Calculated properties

r²SCAN+U predicts that triclinic CaNi2(P2O7)2 (P1) has a modulus of elasticity in shear of 38.1 GPa, a Young's modulus of elasticity of 96.3 GPa, a Poisson's ratio ν of 0.27, a mass density of 3.38 g/cm^3, a B of 64.6 GPa and a universal anisotropy index A^U of 1.2.
r²SCAN+rVV10 predicts that orthorhombic Sr3Ga2P4 (Pnnm) has a dNN(Ga–P) of 2.38 Å and a dNN(Sr–P) of 2.99 Å.